With r²SCAN+rVV10, we obtain for SnSSe [P2₁/m, #11] a conventional cell volume of 148.7 Å³ and a number of formula units Z of 2. Calculations on InAgAu₂ [I4/mmm, #139] with PBEsol yield a unit-cell volume of 142.7 Å³ and a number of formula units Z of 2. With PBEsol, we obtain for W₂CaSrO₈ [I4̄, #82] a cell volume V of 328.2 Å³, a number of atoms in the cell of 24 and a volume per atom of 13.68 Å³. With r²SCAN+rVV10, we obtain for FeIrLaB₂ [I4̄m2, #119] a unit cell volume (10 atoms) of 146.4 Å³. With LDA, we obtain for SrAg2In [F-43m] a unit-cell volume of 350.9 Å³ and a number of atoms in the cell of 16. With HSE06, we obtain for B-type Sc₂O₃ [C2/m, #12] a conventional cell volume (30 atoms) of 331.0 Å³. Calculations on Sc₂C₃N₆ [C2/m, #12] with r2SCAN yield a unit-cell volume of 241.7 Å³ and a number of atoms in the cell of 22. With PBE, we obtain for SnCoO₃ [R3̄, #148] (remark: not the ground state) a cell volume (hexagonal axes) of 356.5 Å³, a number of atoms in the cell of 30 and a volume per atom of 11.88 Å³. With r2SCAN, we obtain for Hf₂Si₃C₅ [Imm2, #44] a conventional cell volume (Z = 2) of 229.9 Å³. With r²SCAN+D3(BJ), we obtain for Mo2SSe2Te [C2/m] a unit cell volume of 508.6 Å³ and a number of atoms in the cell of 24. With revPBE, we obtain for Zn5Pb [R32] a unit-cell volume (hexagonal axes, 18 atoms) of 352.6 Å³. With r2SCAN, we obtain for W3NbAl2N2 [P3m1] a volume of the conventional unit cell (8 atoms) of 104.5 Å³.